Computed values

tetragonal AgCu₅P in P4/mmm, #123 (+6.75% shear, axes [110] and [001]) was studied in SOGGA, where its reflectance at 589 nm equals 60.15 %, its refractive index at 589 nm equals 2.166, its extinction coefficient at 589 nm equals 3.423, its refractive index at 193 nm equals 1.305 and its extinction coefficient at 193 nm equals 1.651.
trigonal Al₂CdGeO₆ in P-3m1, #164 (lattice parameters set to ZnAl₂GeO₆ values) was studied in r2SCAN+D3(BJ), where its reflectance at 589 nm equals 9.040 %, its refractive index at 589 nm equals 1.859, its extinction coefficient at 589 nm equals 0.030, its refractive index at 193 nm equals 2.081 and its extinction coefficient at 193 nm equals 0.400.
Within PBEsol, monoclinic Bi₆Ag₂AuPd in P2, #3 is found to have a reflectance at 589 nm of 70.17 %, a refractive index at 589 nm of 2.395, a refractive index at 193 nm of 0.739 and an extinction coefficient at 193 nm of 1.985.
Within r2SCAN, tetragonal AgHf in P4/nmm, #129 (+1.5% shear, axes [100] and [001]) is found to have a reflectance at 589 nm of 55.17 %, a refractive index at 589 nm of 3.826, an extinction coefficient at 589 nm of 3.293, a refractive index at 193 nm of 1.775 and an extinction coefficient at 193 nm of 1.785.
Within r2SCAN, tetragonal GaCu₂AuS₄ in I-42m, #121 (biaxially strained by -2% in the (001) plane) is found to have a reflectance at 589 nm of 2.541 %, a refractive index at 589 nm of 1.057, an extinction coefficient at 589 nm of 0.327, a refractive index at 193 nm of 2.136 and an extinction coefficient at 193 nm of 1.381.